Computed values

Calculations on Mg₂Sn [P-62m, #189] with LDA yield a unit-cell volume of 133.8 Å³ and a number of formula units Z of 2. Calculations on Y₅AgSe₄ [C2/m, #12] with r2SCAN yield a unit-cell volume of 489.8 Å³, a number of atoms in the cell of 20 and a volume per atom of 24.49 Å³. With r2SCAN, we obtain for Fe7Ge [I4/mmm] a unit-cell volume of 194.2 Å³ and a number of atoms in the cell of 16. Calculations on C12H24P2Te2 [P-1] with rVV10 (remark: doubtful: the cells may differ in a second way, such as a distortion that only some of them made, so their differences needn't come from the stated change) yield a unit-cell volume (40 atoms) of 402.9 Å³ and a volume per atom of 10.07 Å³. With GFN1-xTB (tight binding), we obtain for GaB₃NP₃ [Pm, #6] a unit-cell volume (Z = 1) of 101.9 Å³. Calculations on FeAlGe [P4₂/mmc, #131] with PBEsol yield a unit-cell volume of 86.06 Å³ and a number of atoms in the cell of 6. With r²SCAN+rVV10, we obtain for double perovskite Ba₂HoSbO₆ a unit-cell volume (40 atoms) of 589.6 Å³. Calculations on PbCu₂GeS₄ [P3₁21, #152] with HSE06 yield a unit-cell volume (Z = 3) of 506.9 Å³. Calculations on C₂H₄Se₂ [Pna2₁, #33] with rVV10 yield a unit-cell volume of 478.5 Å³, a number of formula units Z of 4 and a volume per atom of 14.95 Å³. With PET-MAD-S 1.6 (machine-learned potential), we obtain for CuInSn [F-43m, #216] a unit-cell volume of 256.4 Å³ and a number of atoms in the cell of 12. With PBEsol, we obtain for Sc₂NiAl [P4/mmm, #123] a unit-cell volume (Z = 1) of 68.33 Å³ and a volume per atom of 17.08 Å³. With r²SCAN-L, we obtain for Pd₃Au [Cmmm, #65] a unit-cell volume of 127.7 Å³ and a number of atoms in the cell of 8. With LDA, we obtain for MgSc₂HfO₆ [R3, #146] a unit-cell volume (hexagonal axes) of 334.7 Å³ and a number of formula units Z of 3. Calculations on Te₂Se [Pnnm, #58] with r²SCAN+D3(BJ) yield a unit-cell volume (Z = 2) of 198.2 Å³. Calculations on ZrSHBr [Cm, #8] with HSE06+D3 yield a unit-cell volume (8 atoms) of 144.4 Å³. With r²SCAN+rVV10, we obtain for BaTe₃ [P-42₁m, #113] a unit-cell volume of 281.4 Å³ and a number of formula units Z of 2.